{"compound": "Ba2ZrHfO6", "space_group": "P4/mmm", "method": "PBEsol", "remark": "without LO-TO splitting", "maximum zone-center phonon frequency (no LO-TO splitting) [cm^-1]": 734}